{"compound": "NaBa3NbO6", "space_group": "R-3c", "method": "r2SCAN meta-GGA", "depth of the self-trapped electron's level [eV]": 1.21, "electron self-trapping energy [eV]": 0.34}